Simulation summary

PBEsol gives rhombohedral CNaOP (R3m, #160) (remark: doubtful: the cell is unstable against strain in DFT) an elastic constant C11 of 10.46 GPa, an elastic constant C12 of 5.05 GPa, an elastic constant C13 of 11.41 GPa, an elastic constant C33 of 41.24 GPa and an elastic constant C44 of -19.44 GPa.

PET-OMAD-S (machine-learned potential) gives cubic Ag₂SnY (Fm-3m, #225) an elastic constant C11 of 77.65 GPa, an elastic constant C12 of 77.71 GPa and an elastic constant C44 of 37.10 GPa.

PBEsol gives hexagonal P₂Re (P6₃/mmc, #194) (remark: doubtful: the cell is unstable against strain in DFT) an elastic constant C11 of 187.3 GPa, an elastic constant C12 of 223.6 GPa, an elastic constant C13 of 86.17 GPa, an elastic constant C33 of 285.2 GPa and an elastic constant C44 of 56.37 GPa.

PET-OMat-S (machine-learned potential) gives La2NiTiO6 (P4/mmm) an elastic constant C11 of 328.6 GPa, an elastic constant C12 of 92.30 GPa, an elastic constant C13 of 100.7 GPa, an elastic constant C33 of 282.1 GPa and an elastic constant C44 of -41.23 GPa.